Simulation summary

When rhombohedral Sr<sub>2</sub>CaPd<sub>3</sub>Pt<sub>6</sub> (space group R-3m) is calculated with r²SCAN, the energy above hull is 43 meV/atom, the cohesive energy is 5.07 eV/atom, the states at Fermi level is 0.66 per eV per atom, the unenhanced Sommerfeld coefficient is 18.7 mJ/(mol K²), the density is 12.44 g/cm³ and the formation energy with spin-orbit coupling is -0.708 eV/atom.